DFT results

r2SCAN gives the Ca 2p core level of CaFeSi₂O₆ (C2/c) (reference: calcium, in space group 225) an initial-state CLS of -1.00 eV. r2SCAN gives the La 3d core level of cubic perovskite lanthanum aluminum oxide (reference: fcc lanthanum, in space group 225) an initial-state CLS of -2.83 eV. r2SCAN predicts that the Sr 3d core level of alpha-Sr2VO4 (I4/mmm) (reference: strontium, in space group 225) has an initial-state CLS of -2.44 eV and a final-state part of the XPS binding energy shift of 1.46 eV.